| Crystal | Space group | Method | Result |
|---|---|---|---|
| rock-salt gadolinium monotelluride | - | r²SCAN+rVV10 | cell volume (8 atoms) 237.4 Å³ |
| Co$_{3}$SeSn$_{2}$S | R3m, #160 | GGA-PBEsol | unit cell volume (hexagonal axes) 325.1 Å³; number of atoms in the cell 21 |
| ordered In$_{0.5}$Al$_{0.5}$S$_{0.5}$Te$_{0.25}$Se$_{0.25}$ | Pm, #6 | LDA | unit-cell volume 184.2 Å³; number of atoms in the cell 8 |
| Ni$_{2}$Al$_{3}$ | I4/mmm, #139 | rev-vdW-DF2 | cell volume (Z = 2) 126.9 Å³ |
| Cd2Bi | P6/mmm | GGA-PBE | unit cell volume 80.84 Å³; number of atoms in the cell 3 |
| delafossite PdCoO2 | R-3m | AM05 | unit cell volume (hexagonal axes, Z = 3) 120.6 Å³ |
| LaZnSi | P-6m2 | GGA-PBEsol | unit-cell volume 65.28 Å³; number of formula units Z 1; volume per atom 21.76 Å³ |
| In$_{2}$CS | P3m1, #156 | PBE+D3(BJ) | volume of the conventional unit cell 84.33 Å³; number of atoms in the cell 4 |